DFT results

Task: estimate the HSE06 hybrid DFT result for Cs2SnPbSe6 (space group P1) (remark: doubtful: it relaxed to a cell whose proportions differ from the given one's by over 8%).
Answer: unit cell volume (10 atoms) 380.5 Å³

Q: What does PET-OMAD-S (machine-learned potential) give for PtAl4 (space group I4/mmm)?
A: The unit cell volume is 154.1 Å³ and the number of atoms in the cell is 10.

Task: estimate the r2SCAN meta-GGA result for Ir4Si5 (space group P-4c2, No. 116).
Answer: unit cell volume 535.0 Å³ and number of formula units Z 4

Q: What does GGA-PBEsol give for Ru4V3Zr (space group Im-3m, No. 229)?
A: The unit cell volume (16 atoms) is 225.2 Å³.

Task: estimate the GGA-PBE result for ordered Ge0.625Si0.375 (space group P3m1, No. 156).
Answer: unit cell volume 180.0 Å³, number of atoms in the cell 8 and volume per atom 22.50 Å³

Q: What does r2SCAN meta-GGA give for ordered Ba0.5Sr0.5LuSe3 (space group Cm, No. 8)?
A: The unit cell volume (20 atoms) is 628.7 Å³.

Q: What does r2SCAN meta-GGA give for Sn4SO7 (space group R3, No. 146)?
A: The unit cell volume (hexagonal axes) is 435.8 Å³ and the number of atoms in the cell is 36.

Q: What does r2SCAN meta-GGA give for PbNbF6 (space group C2/m)?
A: The unit cell volume (Z = 2) is 317.0 Å³ and the volume per atom is 19.81 Å³.

Task: estimate the r2SCAN meta-GGA result for NiMgP (space group P6_3/mmc, No. 194).
Answer: unit cell volume 177.8 Å³ and number of atoms in the cell 12

Q: What does r2SCAN meta-GGA give for Sc8GeP3Te4 (space group R-3m, No. 166)?
A: The unit cell volume (hexagonal axes, 48 atoms) is 1069 Å³ and the volume per atom is 22.27 Å³.

Task: estimate the GGA-PBEsol result for NiPtRu2 (space group R3m, No. 160).
Answer: unit cell volume (hexagonal axes) 158.1 Å³ and number of formula units Z 3

Q: What does r2SCAN+rVV10 give for AlScCO (space group P6_3mc, No. 186)?
A: The unit cell volume is 92.32 Å³ and the number of formula units Z is 2.

Q: What does r2SCAN meta-GGA give for WO3 (space group Pbcm)?
A: The unit cell volume (Z = 4) is 223.3 Å³.

Q: What does r2SCAN meta-GGA give for IrV8 (space group I4/mmm, No. 139)?
A: The unit cell volume is 238.3 Å³, the number of atoms in the cell is 18 and the volume per atom is 13.24 Å³.

Task: estimate the SevenNet-0+D3(BJ) (machine-learned potential) result for AlGaS3 (space group Cm, No. 8).
Answer: unit cell volume (Z = 4) 375.4 Å³

Task: estimate the r2SCAN meta-GGA result for BiScS2 (space group R-3m).
Answer: unit cell volume (hexagonal axes, 12 atoms) 296.4 Å³ and volume per atom 24.70 Å³

Task: estimate the PBE+D3(BJ) result for Re2Pt2S7Se (space group P3m1, No. 156).
Answer: unit cell volume 215.8 Å³ and number of formula units Z 1

Task: estimate the M06-SX result for BaV2F6 (space group P-31m) (remark: not the ground state).
Answer: unit cell volume 147.4 Å³ and number of atoms in the cell 9

Q: What does PET-MAD-S 1.6 (machine-learned potential) give for CdHg2STe2 (space group Cm, No. 8)?
A: The unit cell volume is 383.5 Å³, the number of formula units Z is 2 and the volume per atom is 31.96 Å³.

Task: estimate the r2SCAN meta-GGA result for ZnNi2Ta2 (space group P4/mbm, No. 127).
Answer: unit cell volume 142.5 Å³ and number of formula units Z 2

Q: What does HSE06 hybrid DFT give for Ga2Au2ScSr (space group P-3m1, No. 164)?
A: The unit cell volume is 131.1 Å³ and the number of atoms in the cell is 6.

Task: estimate the r2SCAN meta-GGA result for CoIrNb (space group P6_3/mmc, No. 194).
Answer: unit cell volume (Z = 2) 82.88 Å³ and volume per atom 13.81 Å³

Q: What does MACE-MPA-0 (machine-learned potential) give for Zn6S2Se3Te (space group P3m1, No. 156)?
A: The unit cell volume is 281.8 Å³ and the number of formula units Z is 1.

Task: estimate the GGA-PBEsol result for tetragonal lead titanate.
Answer: unit cell volume 62.93 Å³ and number of atoms in the cell 5

Task: estimate the r2SCAN+rVV10 result for BaSeS (space group Cmcm).
Answer: unit cell volume 362.0 Å³ and number of atoms in the cell 12

Task: estimate the r2SCAN meta-GGA result for InPtSr (space group Pnma, No. 62).
Answer: unit cell volume (12 atoms) 295.0 Å³

Task: estimate the HSE06 hybrid DFT result for GaAl5N5P (space group R3, No. 146).
Answer: unit cell volume (hexagonal axes) 425.6 Å³, number of atoms in the cell 36 and volume per atom 11.82 Å³

Task: estimate the rSCAN result for CuBS2 (space group I-42d, No. 122).
Answer: unit cell volume (16 atoms) 224.9 Å³

Q: What does MACE-MPA-0 (machine-learned potential) give for TaBaO3 (space group P4/mmm, No. 123)?
A: The unit cell volume (5 atoms) is 70.66 Å³.

Task: estimate the r2SCAN+rVV10 result for Cs3YNp2Se6 (space group C2/m).
Answer: unit cell volume 799.9 Å³ and number of atoms in the cell 24

Task: estimate the r2SCAN meta-GGA result for CaHg2 (space group P6/mmm).
Answer: unit cell volume (Z = 1) 75.57 Å³

Q: What does GGA-PBEsol give for Al2PSb (space group P3m1)?
A: The unit cell volume is 392.4 Å³, the number of formula units Z is 4 and the volume per atom is 24.52 Å³.